Calculated properties

- Ga3P3Se2Te4 (P-1, triclinic): PET-OMAD-S (machine-learned potential) conventional cell volume (Z = 1) 267.2 Å³
- Al4BSb5 (Cm, monoclinic): r2SCAN+rVV10+SOC volume of the conventional unit cell 534.7 Å³, number of formula units Z 2
- NaCrN2 (I-42d): r²SCAN cell volume 209.9 Å³, number of atoms in the cell 16, volume per atom 13.12 Å³
- BaSSeZn (P2/m, monoclinic): LDA unit cell volume (8 atoms) 248.4 Å³
- S5TaV (P2/m, monoclinic): PBEsol unit-cell volume 280.7 Å³, number of atoms in the cell 14, volume per atom 20.05 Å³
- Cr2Ga2Y (I4/mmm, tetragonal): r²SCAN unit cell volume (Z = 2) 184.7 Å³
- C3N2H4I (C2/m, monoclinic): LDA unit cell volume 460.9 Å³, number of formula units Z 4
- Be3CCr3 (Fd-3m, cubic): r²SCAN volume of the conventional unit cell 1068 Å³, number of atoms in the cell 112
- Ge7Os3 (Im-3m, cubic): r²SCAN conventional cell volume 664.8 Å³, number of atoms in the cell 40
- EuGe4Mn4Nd (P4/mmm, tetragonal): r²SCAN cell volume (10 atoms) 191.0 Å³
- zinc-blende GaP (F-43m): PBE+D4 cell volume (8 atoms) 161.5 Å³
- C4Nb3W (Fmm2, orthorhombic): r²SCAN cell volume V 360.9 Å³, number of formula units Z 4
- BaMg2N2O8 (P-3): MACE-MPA-0+D3(BJ) (machine-learned potential) cell volume V (13 atoms) 181.2 Å³, volume per atom 13.94 Å³
- N2SeZr2 (Immm, orthorhombic): HSE06 cell volume V 178.2 Å³, number of formula units Z 2
- Li3Zn2Sn4 (P63/mmc): r2SCAN+rVV10 cell volume V (Z = 2) 383.9 Å³
- BaS2Sn (P21/c, monoclinic): PBE+D3 volume of the conventional unit cell 454.4 Å³, number of atoms in the cell 16, volume per atom 28.40 Å³